Simulation summary

DFT-PBEsol run on Zr2TiV2N5 (R3m, No. 160) finished: unit-cell volume (hexagonal axes, 30 atoms) = 298.6 Å³, volume per atom = 9.952 Å³
PET-MAD-S 1.6 (machine-learned potential) run on Pb2SeTe (P-6m2, No. 187) finished: cell volume = 477.9 Å³, number of formula units Z = 3
DFT (r2SCAN) run on Ga14Cu6Ni12Sc6Ge (R3, No. 146) finished: unit-cell volume (hexagonal axes, 117 atoms) = 1604 Å³
rev-vdW-DF2 run on BeCl2 (P-3m1, No. 164) finished: cell volume V = 51.78 Å³, number of atoms in the cell = 3
BEEF-vdW run on Hg2Zn2SeTe3 (Cm, No. 8) finished: conventional cell volume = 520.1 Å³, number of atoms in the cell = 16, volume per atom = 32.51 Å³
DFT-PBE run on TaSc (P-3m1, No. 164) finished: unit cell volume = 82.54 Å³, number of formula units Z = 2, volume per atom = 20.64 Å³
MACE-MPA-0 (machine-learned potential) run on SnLiN (P63mc, No. 186) finished: cell volume = 89.97 Å³, number of formula units Z = 2
r2SCAN+rVV10 run on Ni5MgAs4 (C2, No. 5) finished: conventional cell volume = 2235 Å³, number of atoms in the cell = 160
r2SCAN+rVV10 run on TiCsBr3 (P63/mmc, No. 194) finished: volume of the unit cell (10 atoms) = 312.7 Å³
DFT-PBE run on Zn3Zr (Pm-3m, No. 221) finished: volume of the conventional unit cell = 67.58 Å³, number of formula units Z = 1
PET-MAD-S 1.6 (machine-learned potential) run on AlCuSSe (Ama2, No. 40) finished: conventional cell volume (32 atoms) = 638.3 Å³, volume per atom = 19.95 Å³
hybrid DFT (HSE06) run on BiIn (Fm-3m, No. 225) finished: unit cell volume = 243.7 Å³, number of atoms in the cell = 8, volume per atom = 30.46 Å³
DFT (r2SCAN) run on Pb6YSr (Fm-3m, No. 225) finished: unit cell volume (32 atoms) = 957.2 Å³
DFT (r2SCAN) run on AlV3 (Cmcm, No. 63) finished: cell volume = 219.1 Å³, number of atoms in the cell = 16
r2SCAN+rVV10 run on Bi16Al31CuP16 (C2, No. 5) finished: unit cell volume (Z = 2) = 3232 Å³
B3LYP run on antifluorite Rb2O finished: volume of the unit cell (Z = 4) = 324.8 Å³
DFT-PBEsol run on TiSiC2 (P3m1, No. 156) finished: unit cell volume = 46.00 Å³, number of atoms in the cell = 4, volume per atom = 11.50 Å³
rigid-ion Morse (force field) run on TiSiO4 (Fmmm, No. 69) finished: conventional cell volume (Z = 8) = 996.6 Å³, volume per atom = 20.76 Å³
DFT (r2SCAN) run on PbSn2O5 (Pbam) finished: cell volume (32 atoms) = 454.7 Å³
DFT (r2SCAN) run on Al7Ga4Y3 (C2/m, No. 12) finished: volume of the conventional unit cell = 525.0 Å³, number of formula units Z = 2, volume per atom = 18.75 Å³
DFT (r2SCAN) run on Be4BaO5 (C2/m, No. 12) finished: unit cell volume (20 atoms) = 186.4 Å³
PET-MAD-S 1.6 (machine-learned potential) run on fluorite-type SnO2 (Fm-3m) finished: unit-cell volume = 130.8 Å³, number of atoms in the cell = 12, volume per atom = 10.90 Å³
r2SCAN+rVV10 run on Cu3PS4 (I-42m, No. 121) finished: unit cell volume (Z = 4) = 542.1 Å³
DFT-PBE run on RuFe2Ni (P4/mmm) finished: unit cell volume (4 atoms) = 49.47 Å³
PET-OMat-S (machine-learned potential) run on SnCu2S2Te (Imm2, No. 44) finished: conventional cell volume (12 atoms) = 276.9 Å³
DFT-PBEsol run on InPt2F8 (C2/m, No. 12) finished: unit cell volume = 330.2 Å³, number of atoms in the cell = 22, volume per atom = 15.01 Å³
HSEsol run on AgRb2I3 (Pnma, No. 62) finished: conventional cell volume = 981.6 Å³, number of formula units Z = 4
Stillinger-Weber (force field) run on Hg5S4Se (R3m, No. 160) finished: cell volume V (hexagonal axes) = 770.6 Å³, number of formula units Z = 3
DFT (r2SCAN) run on Bi2Sb4O8Te (P-1, No. 2) finished: cell volume (Z = 1) = 316.7 Å³
rMS-RPBEl run on Cu2Pt (P-3m1) finished: volume of the conventional unit cell (Z = 1) = 38.72 Å³
DFT (r2SCAN) run on breithauptite (NiSb) finished: unit cell volume (Z = 2) = 68.60 Å³
MACE-MPA-0 (machine-learned potential) run on BaPbSn2S4 (C2/m) finished: unit cell volume = 450.1 Å³, number of formula units Z = 2